Computed values

With HSE06 with spin–orbit coupling, we obtain for hole carriers in orthorhombic AgAlTeSe [#24] a peak thermoelectric power factor per relaxation time at 300 K of 14 ×10¹⁰ W/(m K² s), a peak thermoelectric power factor per relaxation time at 600 K of 31 ×10¹⁰ W/(m K² s) and a peak thermoelectric power factor per relaxation time at 900 K of 41 ×10¹⁰ W/(m K² s).
With r2SCAN with spin–orbit coupling, we obtain for electrons in the conduction band of triclinic KC3O5N4H [#2] (remark: The electrons are so heavy that they may hop rather than move in bands, which the calculation assumes) a peak thermoelectric power factor per relaxation time at 300 K of 3.8 ×10¹⁰ W/(m K² s), a peak thermoelectric power factor per relaxation time at 600 K of 2.7 ×10¹⁰ W/(m K² s) and a peak thermoelectric power factor per relaxation time at 900 K of 1.9 ×10¹⁰ W/(m K² s).
With HSE06 with spin–orbit coupling, we obtain for electrons in the conduction band of orthorhombic SrY2GeN4 [#63] a peak thermoelectric power factor per relaxation time at 300 K of 3.8 ×10¹⁰ W/(m K² s), a peak thermoelectric power factor per relaxation time at 600 K of 12 ×10¹⁰ W/(m K² s) and a peak thermoelectric power factor per relaxation time at 900 K of 24 ×10¹⁰ W/(m K² s).
With r2SCAN with spin–orbit coupling, we obtain for hole carriers in triclinic InGa3O6 [#2] (remark: The holes are so heavy that they may hop rather than move in bands, which the calculation assumes) a peak thermoelectric power factor per relaxation time at 300 K of 20 ×10¹⁰ W/(m K² s), a peak thermoelectric power factor per relaxation time at 600 K of 22 ×10¹⁰ W/(m K² s) and a peak thermoelectric power factor per relaxation time at 900 K of 23 ×10¹⁰ W/(m K² s).
With r2SCAN with spin–orbit coupling, we obtain for hole carriers in tetragonal Ag3SbSe4 [#121] (remark: The undoped crystal's own electrons and holes change the coefficient by 10 μV/K or more up to 10¹⁹ per cm³ at 300 K, up to 10²⁰ at 600 K and up to 10²⁰ at 900 K, and the second set's often at heavier doping and lower temperature too. Those values, of which some even have their sign reversed, hang on the gap, and on giving electrons and holes the same relaxation time. r2SCAN can close a real gap. HSE06 gives these bands a gap of 0.45 eV) a peak thermoelectric power factor per relaxation time at 300 K of 15 ×10¹⁰ W/(m K² s), a peak thermoelectric power factor per relaxation time at 600 K of 47 ×10¹⁰ W/(m K² s) and a peak thermoelectric power factor per relaxation time at 900 K of 71 ×10¹⁰ W/(m K² s).
Calculations on electrons in the conduction band of monoclinic FeTa2S6 [#8] with r2SCAN with spin–orbit coupling (remark: The undoped crystal's own electrons and holes change the coefficient by 10 μV/K or more up to 10¹⁸ per cm³ at 900 K, and the second set's often at heavier doping and lower temperature too. Those values hang on the gap, and on giving electrons and holes the same relaxation time. r2SCAN usually makes a gap too narrow) yield a peak thermoelectric power factor per relaxation time at 300 K of 30 ×10¹⁰ W/(m K² s), a peak thermoelectric power factor per relaxation time at 600 K of 46 ×10¹⁰ W/(m K² s) and a peak thermoelectric power factor per relaxation time at 900 K of 52 ×10¹⁰ W/(m K² s).
Calculations on electrons in the conduction band of rhombohedral Rb6OBr4 [#167] with HSE06 with spin–orbit coupling yield a peak thermoelectric power factor per relaxation time at 300 K of 2.6 ×10¹⁰ W/(m K² s), a peak thermoelectric power factor per relaxation time at 600 K of 7.0 ×10¹⁰ W/(m K² s) and a peak thermoelectric power factor per relaxation time at 900 K of 13 ×10¹⁰ W/(m K² s).
Calculations on electrons in the conduction band of monoclinic BiSbTe3 [#10] with HSE06 with spin–orbit coupling yield a peak thermoelectric power factor per relaxation time at 300 K of 5.8 ×10¹⁰ W/(m K² s).
With HSE06 with spin–orbit coupling, we obtain for electrons in the conduction band of monoclinic antimony(III) phosphate (SbPO4) [#11] a peak thermoelectric power factor per relaxation time at 300 K of 15 ×10¹⁰ W/(m K² s), a peak thermoelectric power factor per relaxation time at 600 K of 35 ×10¹⁰ W/(m K² s) and a peak thermoelectric power factor per relaxation time at 900 K of 47 ×10¹⁰ W/(m K² s).
With HSE06 with spin–orbit coupling, we obtain for electrons in the conduction band of orthorhombic Ga4BiAs3 [#38] a maximum PF/τ at 300 K with a Seebeck coefficient of at least 100 μV/K in magnitude of 2.2 ×10¹⁰ W/(m K² s) and a maximum PF/τ at 600 K with a Seebeck coefficient of at least 100 μV/K in magnitude of 4.8 ×10¹⁰ W/(m K² s).
Calculations on holes in ReP3 [Pnma] with HSE06 with spin–orbit coupling yield a peak thermoelectric power factor per relaxation time at 300 K of 3.1 ×10¹⁰ W/(m K² s), a peak thermoelectric power factor per relaxation time at 600 K of 11 ×10¹⁰ W/(m K² s) and a peak thermoelectric power factor per relaxation time at 900 K of 21 ×10¹⁰ W/(m K² s).
Calculations on hole carriers in cubic BeAlB [#216] with r2SCAN with spin–orbit coupling (remark: The undoped crystal's own electrons and holes change the coefficient by 10 μV/K or more up to 10²⁰ per cm³ at 300 K, up to 10²⁰ at 600 K and up to 10²⁰ at 900 K, and the second set's often at heavier doping and lower temperature too. Those values hang on the gap, and on giving electrons and holes the same relaxation time. r2SCAN can close a real gap. HSE06 gives these bands a gap of 0.24 eV) yield a peak thermoelectric power factor per relaxation time at 300 K of 16 ×10¹⁰ W/(m K² s), a peak thermoelectric power factor per relaxation time at 600 K of 40 ×10¹⁰ W/(m K² s) and a peak thermoelectric power factor per relaxation time at 900 K of 66 ×10¹⁰ W/(m K² s).